Mn6Ga2CN (P4/mmm) was studied in rSCAN (remark: another spin order may be lower), where its net magnetic moment equals 17.18 μB/formula unit. Within r2SCAN+U, Zn2Al3CrO8 (No. 166) is found to have a total magnetic moment per formula unit of 0.00 μB. Fe6CoNi5Pt2 (No. 38) was studied in PBEsol (remark: another spin order may be lower), where its total spin moment per formula unit equals 21.72 μB. KAgVBr6 (No. 5) was studied in r2SCAN+U+rVV10, where its magnetic moment per formula unit equals 0.00 μB. Within r2SCAN, Rb6MgTl6Sn6 (No. 148) is found to have a net magnetic moment of 0.00 μB per formula unit. Within r2SCAN, CoRh2Pt2 (No. 139) (remark: the magnetic order is undecided) is found to have a magnetic moment of 0.00 μB per formula unit. SrSi4O9 (No. 150) was studied in r2SCAN, where its total magnetization per formula unit equals 0.00 Bohr magnetons. Sm2C2Te (C2/m) was studied in HSE06 (remark: 4f moments left out), where its magnetic moment equals 0.00 μB per formula unit. Mg5NbRh6 (No. 65) was studied in r2SCAN, where its magnetic moment per formula unit equals 0.00 μB. Within r2SCAN, Fe2ZnAl (No. 65) is found to have a net moment per formula unit of 0.00 μB. Within r2SCAN, Sc2SiS (No. 63) is found to have a magnetic moment of 0.00 μB per formula unit. Within r2SCAN+U+rVV10, TlMo2O2Cl7 (No. 2) is found to have a net moment of 0.00 μB/formula unit. Within r2SCAN+D3(BJ), Zr2VSe6 (No. 148) (remark: another spin order may be lower) is found to have a net moment of 1.12 μB/formula unit. KCa3Dy2Ru6Si6 (No. 99) was studied in r2SCAN (remark: 4f moments left out), where its total magnetic moment equals 0.00 μB per formula unit. Within r2SCAN, BaSrZrO4 (No. 12) is found to have a magnetic moment of 0.00 μB/formula unit. Within PBEsol+SOC, Ba2Al3FeO8 (No. 143) is found to have a total spin moment of 5.00 μB/formula unit. Co4PdNi (No. 8) was studied in PBEsol (remark: another spin order may be lower), where its magnetic moment equals 7.70 μB/formula unit. Within WC, MnPt5 (No. 65) is found to have a magnetic moment of 4.55 μB per formula unit. TiGe4O10 (No. 2) was studied in HSE06, where its magnetic moment equals 0.00 μB per formula unit. Within r2SCAN, GdSc3S6 (No. 11) (remark: the magnetic order is undecided) is found to have a net moment per formula unit of 7.0 μB. Within r2SCAN, CaIrSb (Pnma) is found to have a magnetic moment of 0.00 μB/formula unit. Sr2Mg2Ga15 (No. 166) was studied in r2SCAN, where its total spin moment per formula unit equals 0.00 μB. Ag2MnI6 (No. 225) was studied in PBEsol (remark: another spin order may be lower), where its total magnetization per formula unit equals 3.12 Bohr magnetons. VMnSi4 (No. 12) was studied in r2SCAN, where its total spin moment equals 0.67 μB per formula unit. CeBiHf6Si8O32 (No. 82) was studied in r2SCAN (remark: the magnetic order is undecided), where its total spin moment equals 1.00 μB per formula unit. Within r2SCAN, VPd6Tl (P4/mmm) is found to have a total spin moment of 0.00 μB/formula unit. Within HSE06, WMnMoAl (No. 216) (remark: another spin order may be lower) is found to have a magnetic moment of 3.86 μB/formula unit. Sr2EuMoO6 (C2/m) was studied in r2SCAN, where its magnetic moment equals 7.0 μB/formula unit. Ni3Hf7S14 (No. 147) was studied in PBEsol (remark: the magnetic order is undecided), where its net magnetic moment equals 0.15 μB per formula unit. Within PBEsol, Ru2Co2Ni (No. 10) (remark: another spin order may be lower) is found to have a total magnetization per formula unit of 3.68 Bohr magnetons. PrCu3C2 (No. 191) was studied in LAK (remark: another spin order may be lower), where its total magnetization per formula unit equals 2.24 Bohr magnetons. stannite Cu2MnGeSe4 was studied in LDA (remark: other calculations of this phase find no net moment), where its total magnetization per formula unit equals 4.82 Bohr magnetons.